Computed values

Formula	Space group	Case	Theory	Remark	Result
HfTiVSe6	Cm	-1.5% uniaxial strain along [010]	BEEF-vdW	-	D(E) averaged from about 0.2 eV below to about 0.2 eV above EF 0.477 states/eV per atom; spin polarization ratio near the Fermi energy 75.98 %; maximum spin magnetic moment on a single atom 1.263 Bohr magnetons; total energy per atom referenced to zero strain 1.653 meV per atom; stress along the uniaxial loading direction (positive for tension) -1.401 GPa
RbAgCeBr6	P-31c	-	r2SCAN+rVV10	-	E_form -1.5 eV/atom
K3DyV2O8	P-3m1	-	DFT-r2SCAN	4f levels left out	energy above the convex hull 6 meV per atom; calculated density 3.71 g/cm^3
C12H12FN5O3	P-1	-	r2SCAN+rVV10	-	energy above the convex hull 193 meV per atom; cohesive energy Ec 5.00 eV/atom; calculated density 1.63 g/cm^3
Nb2PtAu2	Immm	-	DFT-r2SCAN	-	absorption cross section per particle volume (C_abs/V) for a small sphere immersed in water, 400 to 700 nm 12 μm²/μm³; absorption cross section per particle volume (C_abs/V) for a small sphere immersed in water, 700 to 1350 nm 4.2 μm²/μm³
MgGaF5	C2221	Mg_{i}	DD-RSH-CAM	further charges may be stable	trap level Et − Ev (+/2+) 10.27 eV; trap depth Ec − Et (+/2+) 2.58 eV
CeY3Rh4P4	C2	+2% biaxial strain in the (001) plane	r2SCAN+rVV10	-	calculated bandgap 0.0 eV
BiOCl(001)/Ag(001) interface	-	-	r2SCAN+rVV10	this method failed a lab check: a work of adhesion's change between two substrates	work of separation (WoS) 0.46 J/m^2; work of adhesion (capped at twice the metal surface energy) 0.46 J/m^2; contact angle (CA) 130 °
MgMn4Ta4Nb4O24	P1	-	DFT-HSE06	-	calculated minimum direct energy gap 1.61 eV; calculated E_gap with SO coupling 1.56 eV
ordered Cs0.5K1.5ZnSe2	Cm	-	DFT-r2SCAN	without LO-TO splitting	top zone-centre optical mode 220 cm-1
Rh5Zn4Si	P4/mmm	-	DFT-r2SCAN	-	L* value 76; a* (CIELAB colour) 2; CIE b* 2; C* 3
Y2Ta4Al3C3	C2/c	-	DFT-r2SCAN	-	Y-4d N(EF) per eV per Y atom 0.57; Ta-5d N(EF) per eV per Ta atom 0.69; Al-3p N(EF) per eV per Al atom 0.16; C-2p N(EF) per eV per C atom 0.088
C14H14CoN2O8	P-1	-	r2SCAN+rVV10 shifted to the HSE06 gap	-	RI (long-wavelength limit) 1.88; high-frequency dielectric constant ε∞ 3.53; index of refraction at 589 nm 1.99; Δn(λ → ∞) 0.679; birefringence value (Δn) at λ = 589 nm 0.869; direct absorption edge (α = 1 μm⁻¹) 2.69 eV
GdGa3(BO3)4	R32	155Gd Mössbauer spectrum	DFT-r2SCAN	-	Gd isomer shift relative to the SmPd3 source 0.55 mm/s; signed quadrupole coupling constant (QCC) of Gd -4.42 mm/s; electric field gradient Vzz at Gd -10.0 ×10²¹ V/m²; quadrupole asymmetry parameter for gadolinium 0.00
BaLuP2O8	P-3m1	-	DFT-HSE06	-	D(E) averaged from about 0.4 eV below to about 0.4 eV above EF 0.663 states/eV per atom
stannite Cu2ZnGeTe4	-	Pd_{Cu}, 12.5% Pd	DFT-HSE06	-	calculated HOMO-LUMO gap 0.000 eV
Na5Nd4Si4O16F	I-4	Al_{Si}	r2SCAN with HSE06 band edges	-	emission FWHM at 300 K for electron capture in charge state 0 0.67 eV
BiSiTe3	P-31m	-	AMSET (on r2SCAN's bands)	-	electron mobility in the cell 356.1 cm2/V·s; hole mobility μp in the solar cell 74.4 cm2/V·s
SrMgGe	Pnma	N_{Ge}	r2SCAN with HSE06 band edges	-	trap level Et − Ev (0/+) 0.16 eV; trap depth Ec − Et (0/+) 0.24 eV
InTcI6	C2/m	-	r2SCAN+rVV10	-	energy above the convex hull 49 meV per atom; cohesive energy Ec 2.61 eV/atom; calculated density 5.25 g/cm^3; heat of formation with spin-orbit effects included -0.347 eV/atom
Pa3UN7	Cmcm	-	DFT-r2SCAN	-	splitting of the top two valence bands 0.25 eV
alpha-CoV2O6	C2/m	-	PBEsol+DMFT at 600 K	-	magnetic-ion contribution to the states at the poorer edge of the DMFT gap (0 if there is no gap or a wide band sets it) 3 %
NiSi3P4	I-42m	hole-type charge carriers	r2SCAN + spin-orbit coupling	The undoped crystal's own electrons and holes change the coefficient by 10 μV/K or more up to 10¹⁹ per cm³ at 600 K and up to 10²⁰ at 900 K, and the second set's often at heavier doping and lower temperature too. Those values hang on the gap, and on giving electrons and holes the same relaxation time. r2SCAN usually makes a gap too narrow. HSE06 gives these bands a gap of 0.90 eV	S at carrier concentration 1e+18 cm⁻³ and T = 300 K 497 μV K⁻¹; S at carrier concentration 1e+19 cm⁻³ and T = 300 K 303 μV K⁻¹; S at carrier concentration 1e+20 cm⁻³ and T = 300 K 141 μV K⁻¹; S at carrier concentration 1e+21 cm⁻³ and T = 300 K 68 μV K⁻¹
MgZnPtO4	Imma	-	DFT-r2SCAN	-	ω_max 687 cm-1; highest zone-center longitudinal optical phonon frequency 687 cm-1; phonon band centre 388 cm-1; Debye temperature θD from the average phonon frequency 743 K; largest phonon band gap 0 cm-1; vibrational zero-point energy 72.1 meV per atom